Computed values

## Ba2HfO4 in I4/mmm
DFT (r2SCAN) results
density: 7.34 g/cm³
energy above competing phases: -10 meV/atom
cohesive energy: 6.54 eV/atom

## Y<sub>3</sub>FeIn<sub>2</sub>Al<sub>3</sub> in No. 189
DFT (r2SCAN) results
density: 5.37 g/cm³

## HfNiAs<sub>2</sub> in No. 194
r²SCAN+rVV10 results
density: 9.72 g/cm³
energy above competing phases: 86 meV/atom
cohesive energy: 5.11 eV/atom
states at Fermi level: 0.40 per eV per atom

## KAgCO3 in Ibca
DFT (r2SCAN) results
density: 4.00 g/cm³
energy above competing phases: -42 meV/atom
cohesive energy: 4.73 eV/atom
experiment: KAgCO3 (phase not stated): density 3.769 g/cm³

## amorphous Fe59B29Sc12
DFT (r2SCAN) results
remark: a learned potential made the glass
density: 6.205 g/cm³
formation energy: -0.082 eV/atom

## Ti<sub>2</sub>Nb<sub>6</sub>C<sub>4</sub>AsP<sub>3</sub> in No. 8
DFT (r2SCAN) results
density: 6.657 g/cm³
mean distance to the nearest neighbour: 2.297 Å
lattice constant a: 23.88 Å
lattice constant b: 3.284 Å
lattice constant c: 5.692 Å
β of the conventional cell: 103.8 °

## MgCN<sub>2</sub> in No. 122
DFT (r2SCAN) results
density: 1.94 g/cm³
energy above competing phases: 94 meV/atom
cohesive energy: 5.39 eV/atom

## melt-quenched amorphous Ta<sub>0.61</sub>Nb<sub>0.17</sub>Bi<sub>0.11</sub>Ge<sub>0.11</sub>O<sub>2.335</sub>
r²SCAN+rVV10 results
remark: a learned potential made the glass
density: 6.69 g/cm³

## AlSiCN in Pmc21
DFT (r2SCAN) results
density: 3.24 g/cm³
energy above competing phases: 193 meV/atom

## La2Au3In5 in Cmc21
DFT (r2SCAN) results
density: 9.98 g/cm³
energy above competing phases: -4 meV/atom
cohesive energy: 3.69 eV/atom
states at Fermi level: 0.42 per eV per atom

## Cs<sub>8</sub>Mg<sub>4</sub>(TeO<sub>4</sub>)(SeO<sub>4</sub>)<sub>7</sub>·24H<sub>2</sub>O in No. 1
DFT (r2SCAN) results
density: 3.00 g/cm³
energy above competing phases: 6 meV/atom
cohesive energy: 3.73 eV/atom

## melt-quenched amorphous Ta<sub>0.63</sub>Zr<sub>0.37</sub>O<sub>2.315</sub>
r²SCAN+rVV10 results
remark: a learned potential made the glass
density: 6.962 g/cm³
Young's modulus: 94.156 GPa
mean coordination of the cations: 5.961
mean bond length: 2.035 Å
formation energy: -3.233 eV/atom

## melt-quenched amorphous Si<sub>0.79</sub>Al<sub>0.21</sub>O<sub>1.9</sub>
a learned potential results
density: 2.275 g/cm³
number density: 68.197 atoms/nm³
mean coordination of the cations: 4.023

## La<sub>3</sub>Bi<sub>5</sub>O<sub>8</sub>I<sub>8</sub> in No. 99
r²SCAN+rVV10 results
density: 7.15 g/cm³
energy above competing phases: 10 meV/atom
cohesive energy: 4.33 eV/atom

## CsCdClBr<sub>2</sub> in No. 11
DFT (r2SCAN) results
density: 4.181 g/cm³
mean distance to the nearest neighbour: 2.792 Å
lattice constant a: 8.841 Å
lattice constant b: 4.294 Å
lattice constant c: 9.407 Å
β of the conventional cell: 101.5 °

## body-centered cubic Ag<sub>3</sub>PO<sub>4</sub>, [001] axis strained uniaxially by -1.6%
hybrid DFT (HSE06) results
density: 6.272 g/cm³
mean distance to the nearest neighbour: 1.857 Å
shortest distance from O to its first shell of neighbours: 1.545 Å
longest distance from O to its first shell of neighbours: 1.545 Å
mean transverse strain: 0.635 %
experiment: unstrained Ag3PO4 (P-43n): density 6.37 g/cm³

## ZrNbN<sub>2</sub> in No. 51
DFT (r2SCAN) results
density: 7.773 g/cm³
mean distance to the nearest neighbour: 2.249 Å
lattice constant a: 5.530 Å
lattice constant b: 3.075 Å
lattice constant c: 5.330 Å
mean distance from the Zr site to its 6 nearest neighbours: 2.251 Å

## Ga<sub>3</sub>BSb<sub>4</sub> in No. 115
hybrid DFT (HSE06) results
density: 5.672 g/cm³
mean distance to the nearest neighbour: 2.538 Å
lattice constant a: 4.157 Å
lattice constant c: 11.98 Å
mean distance from the Sb site to its 4 nearest neighbours: 2.565 Å

## CeRh<sub>2</sub>GeSi in No. 107
DFT (r2SCAN) results
density: 8.46 g/cm³
energy above competing phases: -5 meV/atom
cohesive energy: 5.71 eV/atom
states at Fermi level: 0.65 per eV per atom

## RaPt<sub>5</sub>Si<sub>12</sub> in No. 12
DFT (r2SCAN) results
density: 8.28 g/cm³
energy above competing phases: 15 meV/atom
cohesive energy: 5.25 eV/atom
states at Fermi level: 0.17 per eV per atom

## Sc<sub>6</sub>MoO<sub>12</sub> in No. 148
DFT (r2SCAN) results
density: 4.31 g/cm³
energy above competing phases: 9 meV/atom
cohesive energy: 6.86 eV/atom

## antiperovskite Sr3PbO in Pm-3m
DFT (r2SCAN) results
density: 5.85 g/cm³
energy above competing phases: -46 meV/atom
cohesive energy: 3.87 eV/atom

## Tm<sub>6</sub>Ni<sub>12</sub>Zn<sub>4</sub>C in No. 229, without spin polarization
DFT (r2SCAN) results
density: 10.05 g/cm³
states at Fermi level: 0.351 per eV per atom

## Sr<sub>5</sub>Si<sub>2</sub>BrF in No. 140
DFT (r2SCAN) results
density: 3.43 g/cm³
cohesive energy: 3.61 eV/atom
states at Fermi level: 0.013 per eV per atom

## Cu<sub>2</sub>AuSbS<sub>4</sub> in No. 121
DFT (r2SCAN) results
density: 5.77 g/cm³

## CaHfS<sub>3</sub> in No. 62
DFT (r2SCAN) results
density: 4.78 g/cm³
energy above competing phases: 30 meV/atom
cohesive energy: 5.50 eV/atom

## In<sub>7</sub>CrAs<sub>8</sub>S<sub>32</sub> in No. 5
r²SCAN+rVV10 results
density: 3.43 g/cm³
energy above competing phases: 109 meV/atom
cohesive energy: 3.32 eV/atom

## MgHg2Se2Te in Imm2
DFT (r2SCAN) results
density: 6.442 g/cm³
mean distance to the nearest neighbour: 2.644 Å
lattice constant a: 4.446 Å
lattice constant b: 13.23 Å
lattice constant c: 6.234 Å
mean distance from the Hg site to its 4 nearest neighbours: 2.726 Å

## Na<sub>12</sub>Co<sub>5</sub>Sn<sub>31</sub> in No. 5
DFT (r2SCAN) results
density: 5.28 g/cm³
energy above competing phases: 125 meV/atom
cohesive energy: 2.89 eV/atom
states at Fermi level: 0.16 per eV per atom

## Y<sub>2</sub>BeSi in No. 38
DFT (r2SCAN) results
density: 4.13 g/cm³
energy above competing phases: 43 meV/atom
cohesive energy: 4.71 eV/atom
states at Fermi level: 0.60 per eV per atom

## Chevrel phase LiMo6Se8 in R-3
DFT (r2SCAN) results
density: 6.43 g/cm³
energy above competing phases: 25 meV/atom
cohesive energy: 4.40 eV/atom
states at Fermi level: 0.59 per eV per atom

## La2InTe in Cmcm
DFT (r2SCAN) results
density: 6.38 g/cm³
energy above competing phases: 6 meV/atom
cohesive energy: 4.39 eV/atom
states at Fermi level: 0.62 per eV per atom